First-principles data

At the r2SCAN meta-GGA level, HfNbAs2Te2 (space group Imm2) shows a volume of the unit cell of 265.7 Å³ and a number of atoms in the cell of 12.